First-principles data

r2SCAN gives MgCN$_2$ (magnesium cyanamide) (space group R$\bar{3}$m, no. 166) (evaluated at temperature T = 600 K) a cubic anharmonicity of the forces at classical thermal amplitudes as a percentage of the harmonic term of 21 and a wave-like tunneling share of κ$_L$ in percent of 5.

r2SCAN predicts that Y$_2$Si$_4$CN$_6$ (space group P2$_1$/c, no. 14) (evaluated at temperature T = 600 K) has a cubic anharmonicity of the forces at classical thermal amplitudes as a percentage of the harmonic term of 16, a Γ$_{4ph}$ as a percentage of Γ$_{total}$ for heat-carrying phonons of 21 and a wave-like tunneling share of κ$_L$ in percent of 43.

r²SCAN+U predicts that WNiCa$_2$O$_6$ (space group P2$_1$/c, no. 14) (evaluated at temperature T = 600 K) has a cubic anharmonicity of the forces at classical thermal amplitudes as a percentage of the harmonic term of 22, a Γ$_{4ph}$ as a percentage of Γ$_{total}$ for heat-carrying phonons of 12 and a wave-like tunneling share of κ$_L$ in percent of 25.

r2SCAN gives MgAl2SiN4 (space group I-42m) (at 300 K) a cubic anharmonicity of the forces at classical thermal amplitudes as a percentage of the harmonic term of 12, a Γ$_{4ph}$ as a percentage of Γ$_{total}$ for heat-carrying phonons of 2 and a wave-like tunneling share of κ$_L$ in percent of 0.00.

r2SCAN gives NaPO3 (space group P-1) (at 300 K) a cubic anharmonicity of the forces at classical thermal amplitudes as a percentage of the harmonic term of 14.

r2SCAN gives TaCa$_3$N$_3$ (space group Cmcm, no. 63) (evaluated at temperature T = 300 K) a cubic anharmonicity of the forces at classical thermal amplitudes as a percentage of the harmonic term of 16, a Γ$_{4ph}$ as a percentage of Γ$_{total}$ for heat-carrying phonons of 9 and a wave-like tunneling share of κ$_L$ in percent of 4.

r²SCAN+U gives Ti(SO$_3$)$_2$ (titanium(IV) sulfite) (space group P2$_1$/c, no. 14) (evaluated at temperature T = 300 K) a cubic anharmonicity of the forces at classical thermal amplitudes as a percentage of the harmonic term of 14.

r2SCAN predicts that Cs2SnAs2O6 (space group P-3m1) (at 600 K) has a cubic anharmonicity of the forces at classical thermal amplitudes as a percentage of the harmonic term of 24, a Γ$_{4ph}$ as a percentage of Γ$_{total}$ for heat-carrying phonons of 18 and a wave-like tunneling share of κ$_L$ in percent of 21.

r2SCAN predicts that ZrO$_2$ (zirconium dioxide) (space group Pnma, no. 62) (evaluated at temperature T = 600 K) has a cubic anharmonicity of the forces at classical thermal amplitudes as a percentage of the harmonic term of 18, a Γ$_{4ph}$ as a percentage of Γ$_{total}$ for heat-carrying phonons of 6 and a wave-like tunneling share of κ$_L$ in percent of 8.

r2SCAN gives Cs$_2$SnI$_6$O$_{18}$ (space group R$\bar{3}$, no. 148) (evaluated at temperature T = 300 K) a cubic anharmonicity of the forces at classical thermal amplitudes as a percentage of the harmonic term of 17, a Γ$_{4ph}$ as a percentage of Γ$_{total}$ for heat-carrying phonons of 13 and a wave-like tunneling share of κ$_L$ in percent of 28.

r2SCAN predicts that LiLaTiO4 (space group P4/nmm) (at 300 K) has a cubic anharmonicity of the forces at classical thermal amplitudes as a percentage of the harmonic term of 14, a Γ$_{4ph}$ as a percentage of Γ$_{total}$ for heat-carrying phonons of 9 and a wave-like tunneling share of κ$_L$ in percent of 12.

r2SCAN predicts that Zn$_2$K$_2$Si$_8$O$_{19}$ (space group C2, no. 5) (evaluated at temperature T = 300 K) has a cubic anharmonicity of the forces at classical thermal amplitudes as a percentage of the harmonic term of 13.